| crystal | symmetry | method | result |
|---|---|---|---|
| Ni4PdPt3 | P4mm | r²SCAN | bulk resistivity times mean free path along the axis where the product is largest 12.9 ×10⁻¹⁶ Ω m²; degree of transport spin polarisation 41 % |
| CaRh6Bi4 | P-6m2 | r²SCAN | bulk resistivity times mean free path along the axis where the product is largest 24.2 ×10⁻¹⁶ Ω m² |
| ZrPd5Si | P4/mmm | r²SCAN | bulk resistivity times mean free path along the axis where the product is largest 37.0 ×10⁻¹⁶ Ω m² |
| La6AsP2Se3 | C2/m | r2SCAN+rVV10 | bulk resistivity times mean free path along the axis where the product is largest 24.8 ×10⁻¹⁶ Ω m² |
| FeZn13 | C2/m | r²SCAN | bulk resistivity times mean free path along the axis where the product is largest 19.6 ×10⁻¹⁶ Ω m²; degree of transport spin polarisation 48 % |
| Y3Co7Zn2 | R-3m | r²SCAN | bulk resistivity times mean free path along the axis where the product is largest 21.4 ×10⁻¹⁶ Ω m²; degree of transport spin polarisation 46 % |
| ordered Mg0.75Zn0.25Pd | I4/mmm | r²SCAN | bulk resistivity times mean free path along the axis where the product is largest 17.7 ×10⁻¹⁶ Ω m² |
| AgPd2O4 | C2/m | r²SCAN | bulk resistivity times mean free path along the axis where the product is largest 337 ×10⁻¹⁶ Ω m² |
| ZrIrGe | Pnma | r²SCAN | bulk resistivity times mean free path along the axis where the product is largest 24.2 ×10⁻¹⁶ Ω m² |
| La3Rh4Sn4 | Immm | r²SCAN | bulk resistivity times mean free path along the axis where the product is largest 28.2 ×10⁻¹⁶ Ω m² |
| Ni2RhPdSi2 | P4mm | r²SCAN | bulk resistivity times mean free path along the axis where the product is largest 17.9 ×10⁻¹⁶ Ω m² |
| Sc2Ag2Zn15 | R-3m | r²SCAN | bulk resistivity times mean free path along the axis where the product is largest 19.6 ×10⁻¹⁶ Ω m² |
| Sr2AgZn3Si4 | P-4m2 | r²SCAN | bulk resistivity times mean free path along the axis where the product is largest 62.3 ×10⁻¹⁶ Ω m² |
| LiCePu2S4 | P2/m | r²SCAN | bulk resistivity times mean free path along the axis where the product is largest 275 ×10⁻¹⁶ Ω m² |
| TaV3Ru4 | R-3m | r²SCAN | bulk resistivity times mean free path along the axis where the product is largest 17.0 ×10⁻¹⁶ Ω m²; degree of transport spin polarisation -7 % |
| Ca4TlPb3 | P4/mmm | r²SCAN | bulk resistivity times mean free path along the axis where the product is largest 30.7 ×10⁻¹⁶ Ω m² |